Calculated properties

DFT (r2SCAN) run on Fe6AlSi5 (space group Immm) finished: mean Bader basin volume (Fe) = 11.6 Å³, mean Bader basin volume (Al) = 3.8 Å³, mean Bader basin volume (Si) = 10.0 Å³